With r²SCAN+rVV10, we obtain for silicon diphosphate (space group #176) a volume of the conventional unit cell (Z = 2) of 228.2 Å³ and a volume per atom of 11.41 Å³.

With rVV10, we obtain for Cd4Cl3FAt4 (space group #121) a volume of the conventional unit cell (24 atoms) of 707.8 Å³ and a volume per atom of 29.49 Å³.

Calculations on Ti6CuNi (space group P4/mmm) with r²SCAN yield a volume of the conventional unit cell (8 atoms) of 123.3 Å³ and a volume per atom of 15.41 Å³.

Calculations on Cr3Co4Ge2 (space group #164) with HSE (remark: doubtful: the cell isn't fully relaxed) yield a volume of the conventional unit cell of 105.5 Å³, a number of atoms in the cell of 9 and a volume per atom of 11.72 Å³.